DFT results

crystal  space group  method  remark  result
Co$_9$FeO$_{20}$  P-1  r²SCAN+U+rVV10  -  elastic constant (C24) 0.0 GPa; elastic constant (C25) 5.9 GPa; elastic constant (C26) 3.3 GPa; elastic constant (C34) 0.1 GPa; elastic constant (C35) 0.1 GPa; elastic constant (C36) -0.2 GPa
AsBBaRh$_3$  Cmcm  r2SCAN meta-GGA  -  permittivity at 633 nm (ε1) 5.1; permittivity at 633 nm (ε2) 21
SrLaPt2  Amm2  r2SCAN meta-GGA  -  shear modulus 25.6 GPa; Young's modulus 68.4 GPa; Poisson ratio 0.33; density 9.97 g/cm³; hydrostatic bulk modulus 68.3 GPa; universal anisotropy index 0.41
InPtYb  P-62m  r2SCAN meta-GGA  -  density 12.37 g/cm³; energy above competing phases -59 meV/atom; cohesive energy 4.41 eV/atom; states at Fermi level 0.90 per eV per atom
Au$_4$Ba$_3$Mg$_2$Zn$_2$  P-3m1  r2SCAN meta-GGA  -  plasma frequency 3.74 eV; rms Fermi velocity 4.90 ×10⁵ m/s; resistivity times mean free path 20.6 ×10⁻¹⁶ Ω m²; lowest plasma frequency 3.32 eV; highest plasma frequency 3.94 eV; resistivity times mean free path along best axis 18.0 ×10⁻¹⁶ Ω m²
Ca$_2$Ni$_3$Sn$_5$  Ibam  r2SCAN meta-GGA  -  field gradient Vzz (Ca) -0.68 ×10²¹ V/m²; field gradient's asymmetry (Ca) 0.35; quadrupole coupling size (Ca) 0.672 MHz; highest NQR line (Ca) 0.142 MHz
As$_{14}$Ba$_3$  P2$_1$/c  r²SCAN+rVV10  -  electron mass (at 8° from c) 0.71 m_e; electron mass (at 8° from the normal to the bc plane) 0.81 m_e; electron mass (along b) 2.4 m_e
Cs2U2O7  C2/m  r²SCAN with spin–orbit coupling  The undoped crystal's own electrons and holes change the coefficient by 10 μV/K or more up to 10¹⁸ per cm³ at 900 K, and the second set's often at heavier doping and lower temperature too. Those values hang on the gap, and on giving electrons and holes the same relaxation time. r2SCAN usually makes a gap too narrow. HSE06 gives these bands a gap of 2.96 eV  undoped Seebeck coefficient (900 K) 150 μV/K